Calculated properties

compound, symmetry, system, method, average outward breathing displacement of the defect's nearest neighbours [Å], displacement d_max of the most displaced host atom [Å]
VTaCu6Te8, "P-4m2, tetragonal", "neutral Te vacancy defect (Va_Te) (next to 3 Cu and 1 Ta), 32-atom cell", r2SCAN meta-GGA, -0.220, 0.738